DFT results

According to PET-OMat-S (machine-learned potential), Al₃Y₃AgCuZn (space group P6̄, hexagonal) has a G_Hill of 36.93 GPa, a Young's modulus (Voigt–Reuss–Hill average) of 95.37 GPa, an elastic tensor component C11 of 115.5 GPa, an elastic tensor component C12 of 41.61 GPa, an elastic tensor component C13 of 67.63 GPa and an elastic tensor component C33 of 102.1 GPa.

At the rigid-ion Morse (force field) level, SrAl2Ge2O8 (space group P-3) shows a G_Hill of 37.03 GPa, a Young's modulus (Voigt–Reuss–Hill average) of 96.17 GPa, an elastic tensor component C11 of 148.5 GPa, an elastic tensor component C12 of 70.12 GPa, an elastic tensor component C13 of 41.29 GPa and an elastic tensor component C33 of 123.6 GPa.

According to PET-OMAD-S (machine-learned potential), BaPbS₂ (space group Pm, monoclinic) has a G_Hill of 15.62 GPa, a Young's modulus (Voigt–Reuss–Hill average) of 41.08 GPa, an isotropic Poisson ratio (VRH) of 0.315, a longitudinal sound speed in the polycrystalline material of 3.174 km s⁻¹, a S-wave velocity of the polycrystalline material of 1.651 km s⁻¹ and a Debye temperature (elastic) of 177.8 K.

At the DFT-PBEsol level, Ga₂Al₂P₃Sb (space group P3m1, trigonal) shows a G_Hill of 38.04 GPa, a Young's modulus (Voigt–Reuss–Hill average) of 97.45 GPa, an elastic tensor component C11 of 127.1 GPa, an elastic tensor component C12 of 53.58 GPa, an elastic tensor component C13 of 37.81 GPa and an elastic tensor component C33 of 155.3 GPa.

At the SevenNet-l3i5 (machine-learned potential) level, InGaPBi (space group P3m1, trigonal) shows a G_Hill of 19.03 GPa, a Young's modulus (Voigt–Reuss–Hill average) of 49.85 GPa, an elastic tensor component C11 of 64.05 GPa, an elastic tensor component C12 of 27.50 GPa, an elastic tensor component C13 of 29.74 GPa and an elastic tensor component C33 of 97.96 GPa.

At the SevenNet-l3i5 (machine-learned potential) level, LaNi₂Mg (space group R3̄m, rhombohedral) shows a G_Hill of 23.52 GPa, a Young's modulus (Voigt–Reuss–Hill average) of 62.14 GPa, an elastic tensor component C11 of 112.5 GPa, an elastic tensor component C12 of 68.82 GPa, an elastic tensor component C13 of 31.19 GPa and an elastic tensor component C33 of 68.05 GPa.

According to SevenNet-0 (machine-learned potential), CaGa₂Al (space group Pnma, orthorhombic) has a G_Hill of 16.20 GPa, a Young's modulus (Voigt–Reuss–Hill average) of 43.97 GPa, an isotropic Poisson ratio (VRH) of 0.357, a longitudinal sound speed in the polycrystalline material of 4.282 km s⁻¹, a S-wave velocity of the polycrystalline material of 2.019 km s⁻¹ and a Debye temperature (elastic) of 243.0 K.

According to SevenNet-l3i5 (machine-learned potential), Y₃Al₄Ge₂ (space group P6̄2m, hexagonal) has a G_Hill of 29.13 GPa, a Young's modulus (Voigt–Reuss–Hill average) of 77.48 GPa, an elastic tensor component C11 of 102.2 GPa, an elastic tensor component C12 of 55.81 GPa, an elastic tensor component C13 of 60.21 GPa and an elastic tensor component C33 of 132.4 GPa.